{"formula": "Pd2ZrGe", "sg": "Cmcm", "xc": "r2SCAN", "average volume per atom [Å³ per atom]": 17}